Simulation summary

- Al₂SnO₄ (No. 40), interstitial lithium (Liᵢ): r2SCAN, against HSE06's band edges depth of the donor charge transition level from the CBM 1.29 eV, energy separation between the deepest defect level and the nearest band edge 1.29 eV
- ilmenite-type MgSnO₃ (No. 148), magnesium-site silver (Ag_Mg): r2SCAN, against HSE06's band edges depth of the donor charge transition level from the CBM 2.48 eV, acceptor transition level relative to the valence band maximum 2.82 eV, energy separation between the deepest defect level and the nearest band edge 2.03 eV
- SiSeS (No. 14), interstitial phosphorus (Pᵢ): r2SCAN+rVV10, against HSE06's band edges depth of the donor charge transition level from the CBM 2.53 eV, acceptor transition level relative to the valence band maximum 2.15 eV, energy separation between the deepest defect level and the nearest band edge 1.55 eV
- BiCuI₄ (No. 91), interstitial hydrogen (Hᵢ): r2SCAN+rVV10, against HSE06's band edges depth of the donor charge transition level from the CBM 1.12 eV, acceptor transition level relative to the valence band maximum 1.30 eV, energy separation between the deepest defect level and the nearest band edge 1.12 eV, ΔE_form(H_i, q = +1) at the VBM 0.51 eV
- rutile SnO₂ (No. 136), oxygen-site nitrogen (N_O): r2SCAN, against HSE06's band edges depth of the donor charge transition level from the CBM 2.76 eV, energy separation between the deepest defect level and the nearest band edge 0.27 eV, acceptor transition level relative to the valence band maximum 2.57 eV, classical carrier capture barrier ΔEb 0.79 eV, photon energy at the acceptor emission maximum 1.67 eV
- Mg₂InSbN₄ (No. 31), interstitial hydrogen (Hᵢ): a hydrogen-like model (on r2SCAN's band mass) (remark: a hydrogen-like estimate) depth of the donor charge transition level from the CBM 0.03 eV, energy separation between the deepest defect level and the nearest band edge 0.03 eV